Simulation summary

Ga5InAs3Sb3 (P3m1) by GGA-PBEsol => volume of the unit cell (Z = 1) 318.4 Å³
Mn3YCa2O7 (Pmmm) by PBE+U => unit cell volume 174.1 Å³, number of formula units Z 1
Zn3La2Si (Fmmm) by GGA-PBEsol => cell volume (Z = 8) 1044 Å³
Sn2Ni (Fm-3m) by r²SCAN => unit cell volume 240.8 Å³, number of formula units Z 4, volume per atom 20.07 Å³
NbBaO3 (P6_3/mmc) by SevenNet-l3i5 (machine-learned potential) => volume of the unit cell (Z = 4) 302.7 Å³
ordered Sb2S0.5Se2.5 (C2/m) by GGA-PBEsol => volume of the conventional unit cell 546.8 Å³, number of atoms in the cell 20
rock-salt LiCl (Fm-3m) by SevenNet-l3i5 (machine-learned potential) => volume of the conventional unit cell (Z = 4) 137.2 Å³, volume per atom 17.16 Å³
CdLaSi2 (P-3m1) by PET-MAD-S 1.6 (machine-learned potential) => unit-cell volume (8 atoms) 187.2 Å³, volume per atom 23.40 Å³
antiperovskite ZnFe3C by PET-OMat-S (machine-learned potential) => volume of the conventional unit cell (Z = 1) 53.20 Å³
tetragonal silver indium diselenide by LDA => cell volume 432.2 Å³, number of atoms in the cell 16
Sr2MnPoO6 (P21/c) by r2SCAN+U => unit cell volume 266.6 Å³, number of formula units Z 2, volume per atom 13.33 Å³
CsRbGe2Cl6 (Pm) by GGA-PBEsol => cell volume V (10 atoms) 312.2 Å³
beta-tripotassium hexafluoroaluminate by r2SCAN+rVV10 => unit cell volume 1476 Å³, number of atoms in the cell 100
calcium tungsten oxide (I4_1/amd) by PET-OMAD-S (machine-learned potential) => unit-cell volume 358.3 Å³, number of formula units Z 4
post-perovskite calcium ruthenium trioxide by r²SCAN => volume of the conventional unit cell 222.6 Å³, number of formula units Z 4
PdGe2 (Cmce) by r²SCAN => unit cell volume (Z = 8) 417.6 Å³, volume per atom 17.40 Å³
Ru2LaB2 (I4/mmm) by HSE06 => cell volume V (Z = 2) 159.6 Å³, volume per atom 15.96 Å³
TiAu3NaTe4 (P-43m) by GGA-PBEsol => unit-cell volume 264.3 Å³, number of atoms in the cell 9, volume per atom 29.37 Å³
BeAl2Se4 (I-4) by GGA-PBE => unit cell volume 319.3 Å³, number of formula units Z 2, volume per atom 22.81 Å³
ZnCd5S2Te4 (Cm) by GGA-PBEsol => unit cell volume 712.9 Å³, number of formula units Z 2, volume per atom 29.70 Å³
Zn4Be2TeSe5 (Cm) by HSE06 => volume of the conventional unit cell 529.3 Å³, number of formula units Z 2
Ni6Fe (R-3m) by MACE-MPA-0 (machine-learned potential) => conventional cell volume (hexagonal axes) 232.7 Å³, number of formula units Z 3, volume per atom 11.08 Å³
Pt5Ag2 (I4/mmm) by PET-MAD-S 1.6 (machine-learned potential) => unit-cell volume 222.6 Å³, number of formula units Z 2
IrErGe3 (I4mm) by GGA-PBE => unit cell volume (Z = 2) 193.0 Å³, volume per atom 19.30 Å³